{"compound": "KSrMoCl6", "space_group": "#163", "method": "HSE", "highest Mo on-site moment magnitude within atom-centered spheres [Bohr magnetons]": 2.13}
{"compound": "Na3Tl3FeBr8", "space_group": "#12", "method": "HSE", "highest Fe on-site moment magnitude within atom-centered spheres [Bohr magnetons]": 3.67}
{"compound": "MnGe3I8", "space_group": "#166", "method": "HSE", "highest Mn on-site moment magnitude within atom-centered spheres [Bohr magnetons]": 4.63}
{"compound": "BaMnSn2F8", "space_group": "#2", "method": "HSE", "highest Mn on-site moment magnitude within atom-centered spheres [Bohr magnetons]": 4.21}
{"compound": "BaDy2NiO5", "space_group": "#71", "method": "HSE", "remark": "4f moments left out", "highest Ni on-site moment magnitude within atom-centered spheres [Bohr magnetons]": 1.63}
{"compound": "RbFe2PdCl8", "space_group": "#12", "method": "HSE", "highest Fe on-site moment magnitude within atom-centered spheres [Bohr magnetons]": 3.90, "highest Pd on-site moment magnitude within atom-centered spheres [Bohr magnetons]": 0.58, "highest Cl on-site moment magnitude within atom-centered spheres [Bohr magnetons]": 0.15}
{"compound": "Rb2WBr4Cl2", "space_group": "C2/m", "method": "HSE", "highest W on-site moment magnitude within atom-centered spheres [Bohr magnetons]": 1.20}
{"compound": "KCe2Cl6", "space_group": "C2/c", "method": "HSE", "highest Ce on-site moment magnitude within atom-centered spheres [Bohr magnetons]": 1.24}
{"compound": "Tl3SrMn2Cl9", "space_group": "#164", "method": "HSE", "highest Mn on-site moment magnitude within atom-centered spheres [Bohr magnetons]": 4.43}
{"compound": "Ni2V2O7", "space_group": "P21/c", "method": "HSE", "highest Ni on-site moment magnitude within atom-centered spheres [Bohr magnetons]": 1.71}
{"compound": "ThUO4", "space_group": "#166", "method": "HSE", "highest U on-site moment magnitude within atom-centered spheres [Bohr magnetons]": 1.74}
{"compound": "Nd3FeO6", "space_group": "#36", "method": "HSE", "remark": "4f moments left out", "highest Fe on-site moment magnitude within atom-centered spheres [Bohr magnetons]": 3.78, "highest O on-site moment magnitude within atom-centered spheres [Bohr magnetons]": 0.18}
{"compound": "Rb3U3Ge2O13", "space_group": "#190", "method": "HSE", "highest U on-site moment magnitude within atom-centered spheres [Bohr magnetons]": 0.89}
{"compound": "MgSnVCl6", "space_group": "P-31c", "method": "HSE", "highest V on-site moment magnitude within atom-centered spheres [Bohr magnetons]": 2.50}
{"compound": "Ca4Ir6O19", "space_group": "#197", "method": "HSE", "highest Ir on-site moment magnitude within atom-centered spheres [Bohr magnetons]": 0.72, "highest O on-site moment magnitude within atom-centered spheres [Bohr magnetons]": 0.23}
{"compound": "Cs2NaUOF5", "space_group": "#107", "method": "HSE", "highest U on-site moment magnitude within atom-centered spheres [Bohr magnetons]": 1.51}